DFT results

## Sr6YFe(BO3)6 (space group R-3)
r²SCAN+U results
ω_max: 1354 cm^-1
maximum ωLO(Γ): 1345 cm^-1
DOS-weighted average phonon frequency ωav: 470 cm^-1
Debye temperature from the mean phonon frequency: 901 K
maximum phonon gap width Δω_max: 249 cm^-1
vibrational energy at 0 K: 87.4 meV per atom

## CaCoN3 (space group C2/m)
r²SCAN results
ω_max: 1968 cm^-1
DOS-weighted average phonon frequency ωav: 429 cm^-1
Debye temperature from the mean phonon frequency: 823 K
maximum phonon gap width Δω_max: 1086 cm^-1
vibrational energy at 0 K: 79.7 meV per atom
cV(298 K): 0.656 J/(g K)

## DyH₃NiO₇S (space group No. 62)
r²SCAN+U results
ω_max: 3645 cm^-1
maximum ωLO(Γ): 3645 cm^-1
DOS-weighted average phonon frequency ωav: 736 cm^-1
Debye temperature from the mean phonon frequency: 1413 K
maximum phonon gap width Δω_max: 2353 cm^-1
vibrational energy at 0 K: 137.0 meV per atom

## Gd2HfO5 (space group Cmcm)
r²SCAN results
ω_max: 744 cm^-1
maximum ωLO(Γ): 744 cm^-1
DOS-weighted average phonon frequency ωav: 313 cm^-1
Debye temperature from the mean phonon frequency: 600 K
maximum phonon gap width Δω_max: 18 cm^-1
vibrational energy at 0 K: 58.1 meV per atom

## B₂Mn₅Si (space group No. 140)
r²SCAN results
ω_max: 632 cm^-1
DOS-weighted average phonon frequency ωav: 334 cm^-1
Debye temperature from the mean phonon frequency: 641 K
maximum phonon gap width Δω_max: 45 cm^-1
vibrational energy at 0 K: 62.1 meV per atom
cV(298 K): 0.489 J/(g K)

## O₈Sn₃Sr₂ (space group No. 12)
r²SCAN results
ω_max: 643 cm^-1
maximum ωLO(Γ): 643 cm^-1
DOS-weighted average phonon frequency ωav: 336 cm^-1
Debye temperature from the mean phonon frequency: 644 K
maximum phonon gap width Δω_max: 0 cm^-1
vibrational energy at 0 K: 62.5 meV per atom

## BaGa₂O₆Si (space group No. 15)
r²SCAN results
ω_max: 1092 cm^-1
maximum ωLO(Γ): 1092 cm^-1
DOS-weighted average phonon frequency ωav: 401 cm^-1
Debye temperature from the mean phonon frequency: 769 K
maximum phonon gap width Δω_max: 165 cm^-1
vibrational energy at 0 K: 74.6 meV per atom

## IrNi₄ (space group No. 87)
r²SCAN results
ω_max: 276 cm^-1
DOS-weighted average phonon frequency ωav: 189 cm^-1
Debye temperature from the mean phonon frequency: 363 K
maximum phonon gap width Δω_max: 0 cm^-1
vibrational energy at 0 K: 35.2 meV per atom
cV(298 K): 0.271 J/(g K)